crystal  symmetry  system  theory  remark  result  lab value
Rb<sub>2</sub>CaSnPo<sub>4</sub>  P2/m, monoclinic  -  r2SCAN+rVV10  -  elastic shear modulus 11 GPa; elastic modulus 29 GPa  -
Au<sub>2</sub>TeS  Pmn2<sub>1</sub>, orthorhombic  -  r2SCAN+D4  -  mass density 8.83 g/cm^3  -
Nb<sub>3</sub>TaO<sub>8</sub>  C222, orthorhombic  -2% biaxial strain in the (100) plane  DFT-PBEsol  -  mean atomic volume 11.4 Å3/atom  -
Co<sub>7</sub>O<sub>12</sub>  R-3, rhombohedral  -  r2SCAN+rVV10  -  mass density 6.14 g/cm^3; cohesive energy 4.87 eV per atom  -
MgZn3O4  Pm-3m  -  rigid-ion Morse (force field)  -  energy relative to the composition-weighted average of MgO and ZnO in their Fm-3m forms 2.578 meV atom⁻¹  -
LuHfHO<sub>3</sub>  P2<sub>1</sub>, monoclinic  -  r2SCAN, on the structure from r2SCAN  -  electronic contribution to the dielectric constant (r2SCAN) 4.36  -
PdAuSn  I4/mmm, tetragonal  -  DFT-PBEsol  -  B<sub>0</sub> 129 GPa  -
MnO  I-4m2, tetragonal  -  PBE+U  -  formation energy per atom -2.02 eV per atom  MnO (Fm-3m): formation enthalpy -384.9 kJ/mol, or -1.995 eV/atom (298 K)
BeZnSeTe  R3m, rhombohedral  -  MS2  doubtful: it includes the strain energy of another functional's geometry  formation energy per atom -0.59 eV per atom  -
GdOF  P-62m, hexagonal  -  DFT-r2SCAN  the magnetic order is undecided  magnetic moment 0.00 μB per atom  -
SrHgO<sub>2</sub>  R-3m, rhombohedral  -  DFT-r2SCAN  -  lowest zone-centre optic mode frequency (negative when imaginary) 91.96 1/cm  -
Li<sub>2</sub>NdPt<sub>3</sub>In<sub>3</sub>  Amm2, orthorhombic  -  DFT-r2SCAN  -  mass density 9.65 g/cm^3; DOS at the Fermi level 0.361 per eV per atom  -